Computed values

crystal & symmetry & functional & remark & result \\
\hline
CoBr2 & P-3m1 & vdW-DF-cx+U+SOC & other calculations of this phase find no net moment & net magnetic moment 3.00 μB per formula unit \\
RhV$_2$ & C2/m & DFT (r2SCAN) & - & magnetic moment 0.00 μB per formula unit \\